When melt-quenched amorphous zinc tin magnesium oxide (Sn/(Zn+Sn+Mg) = 0.39, Mg/(Zn+Sn+Mg) = 0.21) is calculated with r²SCAN+rVV10 (remark: a learned potential made the glass), the electronic contribution to the dielectric constant is 3.97 and the static permittivity εs is 13.4.